Simulation summary

Compound	Symmetry	System	Method	Remark	Result	experiment
AlHfAu2	Fm-3m	-	r²SCAN	-	formation energy -0.52 eV per atom	-
Ga4Ni3Na6K2	P-3m1	-	r2SCAN+rVV10	-	hyperbolic window width ΔE 0.00 eV; CIELAB chroma 13; lightness in CIE L*a*b* colour space 85; CIE a* 2; CIE 1976 colour parameter b* 13; minimum plasma frequency over polarization directions 1.90 eV	-
MgF2 (magnesium fluoride)	P6222	-	PBEsol	-	static dielectric constant κ 3.0	MgF2 (P42/mnm): static permittivity 5.1 (ceramic, hot-pressed)
UO3	Pnma	-	r²SCAN	-	mass density 8.50 g/cc; E_coh per atom 6.71 eV per atom	UO3 (orthorhombic): density 7.29 g/cm³ (printed as relative density)
YSbTe4	P4/nmm	wavelength: 850, thickness: 10	r²SCAN	-	minimum plasma frequency over polarization directions 0.69 eV; optical reflectivity at a wavelength of 850 nm 76 %; negative of the ratio of the real to the imaginary part of the permittivity at 850 nm 1.87; lightness in CIE L*a*b* colour space 82; CIE a* 1; CIE 1976 colour parameter b* 13	-
CaGa2O4 (calcium gallate)	P21/m	-	r2SCAN+rVV10	-	total magnetic moment per atom 0.00 μB/atom	-
CuHfGe2	P4/nmm	(112) slab	r²SCAN	on (112), with the saddle 0.46 eV below the gas	r2SCAN E_act for surface dissociation of NH3 (gas-phase initial state) 0.00 eV	-
FeMnP2Te6	R3	-	rVV10	doubtful	a-axis length 7.008 Å; lattice parameter c 18.33 Å; mass density 5.997 g/cc; ⟨d_NN⟩ 2.539 Å; mean layer spacing 6.109 Å	-
V2LiKO6	C2/c	-	r²SCAN	-	V/N 13.8 Å3/atom	-
ThCr2Si2-type LaCo2Si2	I4/mmm	-	r²SCAN	-	average DOS within approximately ±0.2 eV of the Fermi level 0.604 states/eV per atom	-
Au deposited on strained Pd(100) (ε = −2%) at 318 K with a flux of 0.05 ML/s	-	-	PBE hop and exchange barriers with kinetic Monte Carlo	-	atoms entering the seed layer via the exchange mechanism 0.0 %	-
NbHfSi2	Pmmm	-	LDA	doubtful: it includes the strain energy of another functional's geometry	formation energy -0.45 eV per atom	-
ThInNa3O5	Cm	-	HSE06	-	calculated band-gap energy 3.99 eV	-
NiRaI6	R-3m	-	r2SCAN+rVV10	-	mass density 5.94 g/cc; energy relative to competing phases 134 meV per atom; E_coh per atom 2.68 eV per atom; density of states at the Fermi energy 0.42 per eV per atom	-
InBP2	R3m	-	PBE	without LO-TO splitting	highest-frequency Γ mode without LO–TO splitting 715 cm⁻¹	-
ZnAl2S4	I-4	-	HSE06	-	calculated min. direct gap 4.34 eV	-